{"compound": "Li3GdSb2", "space_group": "P-3m1", "system": "at 300 K", "method": "r2SCAN meta-GGA", "median mean free path of heat carriers [nm]": 48, "median speed of heat-carrying phonons [km/s]": 2.1, "τ_median of heat-conducting phonons [ps]": 23}
{"compound": "trigonal Cd2TeSe", "space_group": "P3m1", "system": "evaluated at temperature T = 300 K", "method": "r²SCAN+rVV10", "median mean free path of heat carriers [nm]": 76, "median speed of heat-carrying phonons [km/s]": 1.5, "τ_median of heat-conducting phonons [ps]": 44}